{"formula": "Lu2Ni2In", "sg": "#127", "xc": "SevenNet-0 (machine-learned potential)", "cell volume (Z = 2) [Å³]": 189.7, "volume per atom [Å³]": 18.97}
{"formula": "2H-gallium phosphide", "xc": "GFN1-xTB (tight binding)", "cell volume V (Z = 2) [Å³]": 90.13, "volume per atom [Å³]": 22.53}
{"formula": "Pt3ZnPb2", "sg": "#63", "xc": "SevenNet-l3i5 (machine-learned potential)", "remark": "doubtful: it relaxed to a cell whose proportions differ from the given one's by over 8%", "unit cell volume [Å³]": 501.2, "number of formula units Z": 4, "volume per atom [Å³]": 20.88}
{"formula": "SiGe", "sg": "Pmma", "xc": "GGA-PBEsol", "unit-cell volume [Å³]": 85.74, "number of formula units Z": 2}
{"formula": "BaGeSe3", "sg": "#64", "xc": "r2SCAN+rVV10", "cell volume V [Å³]": 1156, "number of formula units Z": 8, "volume per atom [Å³]": 28.89}
{"formula": "SnGe3Br8", "sg": "#187", "xc": "rev-vdW-DF2", "volume of the unit cell (12 atoms) [Å³]": 392.4}
{"formula": "niobium nitride", "sg": "#225", "xc": "GGA-PBEsol", "unit cell volume (Z = 4) [Å³]": 83.89}
{"formula": "Mg2Cd3S5", "sg": "R-3m", "xc": "GGA-PBEsol", "volume of the conventional unit cell (hexagonal axes) [Å³]": 564.4, "number of formula units Z": 3}
{"formula": "InGa3Se4", "sg": "P3m1", "xc": "PBE+D4", "unit cell volume (8 atoms) [Å³]": 203.2}
{"formula": "TiZrGe2Si2", "sg": "#22", "xc": "GGA-PBEsol", "volume of the unit cell (24 atoms) [Å³]": 380.1, "volume per atom [Å³]": 15.84}
{"formula": "Sn4Se3Te", "sg": "#65", "xc": "SevenNet-l3i5 (machine-learned potential)", "cell volume [Å³]": 462.8, "number of formula units Z": 2}
{"formula": "CeAg3Sb2", "sg": "#164", "xc": "GGA-PBEsol", "unit cell volume (Z = 1) [Å³]": 132.5}
{"formula": "La3InC", "sg": "Pm-3m", "xc": "r²SCAN", "unit cell volume (Z = 1) [Å³]": 144.9}
{"formula": "Na2Pb3CeSe6", "sg": "#12", "xc": "r2SCAN+rVV10", "conventional cell volume (Z = 2) [Å³]": 658.1}
{"formula": "BeSi2CN2", "sg": "I-4m2", "xc": "r2SCAN+rVV10", "unit cell volume [Å³]": 107.0, "number of formula units Z": 2}
{"formula": "α-quartz-type iron phosphate", "xc": "r²SCAN", "unit cell volume [Å³]": 249.3, "number of atoms in the cell": 18}
{"formula": "Y5Cu2Al", "sg": "#140", "xc": "r²SCAN", "volume of the conventional unit cell [Å³]": 798.1, "number of formula units Z": 4, "volume per atom [Å³]": 24.94}
{"formula": "Mg16TiSn15As16P16", "sg": "#5", "xc": "HSEsol", "volume of the unit cell [Å³]": 3270, "number of formula units Z": 2}
{"formula": "Zr2Ta6C7", "sg": "#225", "xc": "r²SCAN", "volume of the unit cell [Å³]": 730.8, "number of atoms in the cell": 60, "volume per atom [Å³]": 12.18}
{"formula": "La2Ir3CuAl4", "sg": "#115", "xc": "r²SCAN", "unit cell volume [Å³]": 188.5, "number of atoms in the cell": 10}
{"formula": "NiIrGe2", "sg": "#26", "xc": "r²SCAN", "unit-cell volume (Z = 2) [Å³]": 115.8}
{"formula": "ThSbTe", "sg": "#129", "xc": "r2SCAN+SOC", "unit cell volume (6 atoms) [Å³]": 181.7}
{"formula": "InAlSb2", "sg": "#115", "xc": "PET-OMat-S (machine-learned potential)", "volume of the unit cell [Å³]": 132.8, "number of formula units Z": 1}
{"formula": "Sn4SSeTe2", "sg": "Pm", "xc": "r2SCAN+rVV10", "cell volume [Å³]": 235.1, "number of atoms in the cell": 8}
{"formula": "MoIr2Al", "sg": "#123", "xc": "r2SCAN+SOC", "volume of the conventional unit cell (Z = 1) [Å³]": 56.33}
{"formula": "CsAgTe", "sg": "#198", "xc": "r²SCAN", "unit cell volume [Å³]": 456.5, "number of atoms in the cell": 12, "volume per atom [Å³]": 38.04}
{"formula": "ZrGe2O6", "sg": "#162", "xc": "HSE", "unit cell volume [Å³]": 93.51, "number of formula units Z": 1}
{"formula": "ZrSiO4", "sg": "I41/amd", "xc": "r²SCAN", "cell volume V (24 atoms) [Å³]": 262.8}
{"formula": "AgCuS", "sg": "Pnma", "xc": "r²SCAN", "unit-cell volume (12 atoms) [Å³]": 213.5}
{"formula": "C2CuN2Se2", "sg": "#12", "xc": "rVV10", "unit cell volume [Å³]": 254.1, "number of atoms in the cell": 14}
{"formula": "zirconium dichloride", "sg": "#194", "xc": "optB86b-vdW", "unit cell volume [Å³]": 128.0, "number of atoms in the cell": 6}
{"formula": "Cu2ZnGeSe2S2", "sg": "C2", "xc": "HSE", "unit cell volume [Å³]": 326.9, "number of formula units Z": 2}